{"formula": "monoclinic Be2GaF7", "sg": "P21, No. 4", "xc": "DFT (PBE)", "volume of the unit cell (20 atoms) [Å³]": 265.2}
{"formula": "tetragonal LaCo2Ge2", "sg": "I4/mmm, No. 139", "xc": "DFT (PBEsol)", "unit-cell volume [Å³]": 165.4, "number of atoms in the cell": 10}
{"formula": "orthorhombic La4AgN2", "sg": "Cmcm, No. 63", "xc": "r2SCAN meta-GGA", "volume of the unit cell [Å³]": 676.2, "number of atoms in the cell": 28}
{"formula": "WAlO4", "sg": "Cmmm", "xc": "DFT (PBEsol)", "volume of the unit cell [Å³]": 118.9, "number of atoms in the cell": 12}
{"formula": "trigonal Li2SrCaBi2", "sg": "P-3m1, No. 164", "xc": "r2SCAN meta-GGA", "conventional cell volume [Å³]": 165.3, "number of atoms in the cell": 6}
{"formula": "triclinic Ba15SnTe8O40", "sg": "P1, No. 1", "xc": "r²SCANh", "cell volume (64 atoms) [Å³]": 1005}
{"formula": "trigonal GaAlAs2", "sg": "P3m1, No. 156", "xc": "GFN1-xTB (tight binding)", "conventional cell volume [Å³]": 91.21, "number of formula units Z": 1}
{"formula": "orthorhombic NaTh2N3", "sg": "Immm, No. 71", "xc": "r²SCAN+rVV10", "unit-cell volume (Z = 2) [Å³]": 203.0}
{"formula": "tetragonal SrNdAlO4", "sg": "I4mm, No. 107", "xc": "r2SCAN meta-GGA", "unit-cell volume (Z = 2) [Å³]": 172.6}
{"formula": "tetragonal Na2Fe2OSe2", "sg": "I4/mmm, No. 139", "xc": "WC", "conventional cell volume [Å³]": 241.8, "number of formula units Z": 2}
{"formula": "CsCl-type TiFe", "xc": "PW91", "unit cell volume (2 atoms) [Å³]": 25.68}
{"formula": "orthorhombic TaSi2", "sg": "Pnma, No. 62", "xc": "DFT (PBEsol)", "unit cell volume [Å³]": 181.4, "number of atoms in the cell": 12}
{"formula": "θ-TaN", "sg": "P-6m2", "xc": "LAK", "unit cell volume (Z = 1) [Å³]": 22.13}
{"formula": "monoclinic C12H14AgN7O3", "sg": "C2/c, No. 15", "xc": "r²SCAN+rVV10", "unit-cell volume [Å³]": 1336, "number of atoms in the cell": 148, "volume per atom [Å³]": 9.030}
{"formula": "PbCdSn2Se4", "sg": "P2/m", "xc": "r2SCAN meta-GGA", "volume of the conventional unit cell [Å³]": 214.3, "number of atoms in the cell": 8}
{"formula": "rhombohedral AlGa3SbAs3", "sg": "R3m, No. 160", "xc": "MACE-MPA-0+D3(BJ) (machine-learned potential)", "unit-cell volume (hexagonal axes) [Å³]": 579.9, "number of formula units Z": 3, "volume per atom [Å³]": 24.16}
{"formula": "rhombohedral Mg4InSb", "sg": "R-3m, No. 166", "xc": "DFT (PBEsol)", "unit cell volume (hexagonal axes, Z = 3) [Å³]": 465.6}
{"formula": "orthorhombic U2CoPtGa", "sg": "Pmc21, No. 26", "xc": "DFT (PBEsol)", "unit cell volume [Å³]": 173.6, "number of atoms in the cell": 10}
{"formula": "half-Heusler ScRhTe", "xc": "mBEEF", "volume of the conventional unit cell [Å³]": 243.8, "number of atoms in the cell": 12}
{"formula": "tetragonal Al2TeSe4", "sg": "I4/m, No. 87", "xc": "DFT-LDA", "cell volume (Z = 2) [Å³]": 337.4, "volume per atom [Å³]": 24.10}
{"formula": "tetragonal MgNa2SnS4", "sg": "I-4, No. 82", "xc": "vdW-DF3-opt2", "remark": "doubtful: it relaxed to a cell whose proportions differ from the given one's by over 8%", "unit-cell volume (16 atoms) [Å³]": 404.2}
{"formula": "tetragonal WVSi4", "sg": "P4/nmm, No. 129", "xc": "r2SCAN meta-GGA", "cell volume (12 atoms) [Å³]": 156.1, "volume per atom [Å³]": 13.01}
{"formula": "cubic VS2", "sg": "Pa-3, No. 205", "xc": "r²SCAN+rVV10", "unit cell volume [Å³]": 203.0, "number of formula units Z": 4, "volume per atom [Å³]": 16.91}
{"formula": "Fr3NdSb2O6", "sg": "P-3m1", "xc": "r2SCAN meta-GGA", "conventional cell volume (Z = 1) [Å³]": 289.4}